According to r2SCAN with independent particles and HSE06's gap, where absorption reaches 1 per μm, orthorhombic CuYBaS₃ [#63] (remark: by direct transitions alone, 0.64 eV above the indirect gap) has a photon energy at which absorption reaches 1 per μm of 2.75 eV.
At the r2SCAN with independent particles and r2SCAN's gap, where absorption reaches 1 per μm level, tetragonal RhCa₂H₅ [#107] shows a photon energy at which absorption reaches 1 per μm of 0.89 eV.
At the r2SCAN with independent particles and HSE06's gap, where absorption reaches 1 per μm level, tetragonal Ni₂TaLiSb₂ [#122] (gap: HSE06, wavelength: 589, thickness: 500) (remark: by direct transitions alone, 0.67 eV above the indirect gap) shows a photon energy at which absorption reaches 1 per μm of 1.36 eV.
According to r2SCAN with independent particles and HSE06's gap, where absorption reaches 1 per μm, trigonal ordered Rb₀.₅Na₀.₅ZnP [#164] (gap: HSE06, wavelength: 589, thickness: 500) has a photon energy at which absorption reaches 1 per μm of 1.67 eV.
According to r2SCAN+rVV10 with independent particles and HSE06's gap, where absorption reaches 1 per μm, InI [Cmcm] (remark: by direct transitions alone, 0.25 eV above the indirect gap) has a photon energy at which absorption reaches 1 per μm of 1.66 eV.
According to r2SCAN+rVV10 with independent particles and HSE06's gap, where absorption reaches 1 per μm, orthorhombic Ca₂BCF₃ [#64] (remark: by direct transitions alone, 0.03 eV above the indirect gap) has a photon energy at which absorption reaches 1 per μm of 1.85 eV.
At the r2SCAN with independent particles and HSE06's gap, where absorption reaches 1 per μm level, orthorhombic ThCuKTeS₂ [#63] (gap: HSE06, wavelength: 589, thickness: 500) shows a photon energy at which absorption reaches 1 per μm of 2.93 eV.
According to r2SCAN+rVV10 with independent particles and HSE06's gap, where absorption reaches 1 per μm, monoclinic PdSeS [#4] (gap: HSE06, wavelength: 2000, thickness: 500) (remark: by direct transitions alone, 0.39 eV above the indirect gap) has a photon energy at which absorption reaches 1 per μm of 1.74 eV.
According to r2SCAN with independent particles and HSE06's gap, where absorption reaches 1 per μm, BaTeS2 [P-421m] (gap: HSE06, wavelength: 589, thickness: 500) (remark: 0.41 eV above the gap) has a photon energy at which absorption reaches 1 per μm of 2.46 eV.
At the r2SCAN+rVV10 with independent particles and HSE06's gap, where absorption reaches 1 per μm level, hexagonal CuKS [#194] shows a photon energy at which absorption reaches 1 per μm of 1.74 eV.
At the r2SCAN+D4 with independent particles and HSE06's gap, where absorption reaches 1 per μm level, rhombohedral YLiP₂Se₆ [#146] (gap: HSE06, wavelength: 589, thickness: 500) (remark: by direct transitions alone, 0.11 eV above the indirect gap) shows a photon energy at which absorption reaches 1 per μm of 2.75 eV.
According to an independent-particle absorption spectrum (r2SCAN+D4, shifted to HSE06's gap), tetragonal WOCl₄ [#79] (remark: by direct transitions alone, 0.13 eV above the indirect gap) has a photon energy at which absorption reaches 1 per μm of 3.06 eV.